DFT results

## In3Al3Sb3PAs2 (Cm)
PBE results
conventional cell volume (24 atoms): 700.8 Å³

## Zn4Se3S (P-43m)
LDA results
conventional cell volume: 168.1 Å³
number of formula units Z: 1

## SnSi7Ge2 (Cm)
HSE06 results
conventional cell volume (20 atoms): 437.3 Å³

## dilead trioxide (Pb2O3) (R-3)
r2SCAN results
conventional cell volume (hexagonal axes): 534.9 Å³
number of atoms in the cell: 30

## CsNa2CeCl6 (R3)
PBEsol results
conventional cell volume (hexagonal axes): 902.9 Å³
number of formula units Z: 3

## PbSi3C2Ge2 (Cmm2)
PBE results
conventional cell volume (Z = 2): 277.7 Å³

## HgOsO4 (C2/c)
r2SCAN+rVV10 results
conventional cell volume: 444.0 Å³
number of atoms in the cell: 24

## thallium nickelate (TlNiO3) (P21/c)
r2SCAN+U results
conventional cell volume: 214.6 Å³
number of formula units Z: 4

## MnGeSi2N5 (P21/c)
r2SCAN results
conventional cell volume (Z = 4): 406.4 Å³

## BaHgO2 (R-3m)
SevenNet-l3i5 (machine-learned potential) results
conventional cell volume (hexagonal axes): 302.5 Å³
number of atoms in the cell: 12

## BYF (BaY2F8) (C2/m)
HSE06 results
conventional cell volume: 311.1 Å³
number of atoms in the cell: 22

## matlockite-type BaFCl (P4/nmm)
PBEsol results
conventional cell volume (Z = 2): 136.6 Å³
volume per atom: 22.76 Å³

## Ba2Ir2Zn (R-3m)
HSEsol results
conventional cell volume (hexagonal axes): 492.9 Å³
number of formula units Z: 3
volume per atom: 32.86 Å³

## trigonal Se (P3221)
PET-OMAD-S+D3(BJ) (machine-learned potential) results
conventional cell volume: 67.20 Å³
number of atoms in the cell: 3

## Fe2AlO4 spinel (Fd-3m)
MACE-MPA-0 (machine-learned potential) results
conventional cell volume (Z = 8): 601.5 Å³

## Cs2RbRhCl6 (Fm-3m)
r2SCAN+rVV10 results
conventional cell volume (Z = 4): 1231 Å³